With r2SCAN+D3(BJ), we obtain for InGaTe3 (indium gallium telluride) (space group No. 36) a unit cell volume (Z = 4) of 644.4 Å³ and a volume per atom of 32.22 Å³.
Calculations on MgGa2SiAs4 (space group C2) with r²SCAN yield a unit cell volume of 369.7 Å³, a number of atoms in the cell of 16 and a volume per atom of 23.10 Å³.
With HSE06+D3(BJ), we obtain for Ca2NiO3Br (space group P4/nmm) a unit cell volume of 198.6 Å³, a number of atoms in the cell of 14 and a volume per atom of 14.18 Å³.
With AM05, we obtain for Ca2Ir4LiSi3 (calcium iridium lithium silicide) (space group No. 115) a unit cell volume of 163.4 Å³ and a number of formula units Z of 1.
With PBE+D3(BJ), we obtain for CsKF2 (cesium potassium fluoride) (space group No. 123) a unit cell volume of 97.62 Å³ and a number of formula units Z of 1.
With PET-MAD-S 1.6 (machine-learned potential), we obtain for CaZn2P2 (calcium zinc phosphide) (space group No. 164) a unit cell volume (Z = 1) of 95.21 Å³.
Calculations on D022 vanadium trialuminide with r2SCAN0 yield a unit cell volume of 113.4 Å³, a number of formula units Z of 2 and a volume per atom of 14.18 Å³.
With GGA-PBEsol, we obtain for TiMoN (titanium molybdenum nitride) (space group No. 119) a unit cell volume (12 atoms) of 140.5 Å³.
Calculations on In2SiSe5 (space group No. 7) with r2SCAN+rVV10 yield a unit cell volume (Z = 4) of 889.6 Å³.
Calculations on rock-salt scandium nitride (space group No. 225) with GGA-PBE yield a unit cell volume (8 atoms) of 91.84 Å³ and a volume per atom of 11.48 Å³.
Calculations on HfZrSn2S8 (hafnium zirconium tin sulfide) (space group No. 156) with DFT-LDA yield a unit cell volume of 257.5 Å³ and a number of atoms in the cell of 12.
Calculations on CuO (space group P42/mmc) with SevenNet-l3i5 (machine-learned potential) yield a unit cell volume of 44.53 Å³, a number of atoms in the cell of 4 and a volume per atom of 11.13 Å³.
Calculations on BaCaAs2 (barium calcium arsenide) (space group No. 187) with PET-OMat-S+D3(BJ) (machine-learned potential) yield a unit cell volume of 123.2 Å³ and a number of formula units Z of 1.
Calculations on Mn4Sb3Te (space group P-6m2) with r²SCAN yield a unit cell volume of 180.4 Å³ and a number of atoms in the cell of 8.
With GGA-PBEsol, we obtain for LiCu3Cl4 (lithium copper chloride) (space group No. 121) a unit cell volume (Z = 2) of 306.1 Å³ and a volume per atom of 19.13 Å³.
Calculations on BiCuSCl2 (space group No. 63) with r²SCAN yield a unit cell volume (Z = 4) of 438.8 Å³ and a volume per atom of 21.94 Å³.